PBE+D4 gives AlBAs2 (space group #38) a conventional cell volume (Z = 6) of 484.4 Å³.

LDA gives ordered Ga0.375Al0.625 (space group #65) a conventional cell volume of 261.3 Å³ and a number of atoms in the cell of 16.

rigid-ion Morse (force field) gives SnSi3O8 (space group #25) a conventional cell volume of 221.8 Å³ and a number of formula units Z of 2.

GGA-PBE gives LaIr2P2 (space group #139) a conventional cell volume (10 atoms) of 182.3 Å³.